Computed values

Within PBEsol, Mg2Hg4S3Se3 (P2/m) is found to have a unit cell volume (Z = 1) of 251.8 Å³.
aluminum vanadium oxide (AlVO4) (Fd-3m) was studied in HSE06, where its volume of the unit cell (48 atoms) equals 520.9 Å³.
Within SevenNet-0 (machine-learned potential), SnSiO4 (Fmmm) is found to have a unit cell volume of 1120 Å³, a number of formula units Z of 8 and a volume per atom of 23.34 Å³.
Within HSE06, SnSb2O6 (C2/c) is found to have a unit cell volume (36 atoms) of 459.2 Å³ and a volume per atom of 12.75 Å³.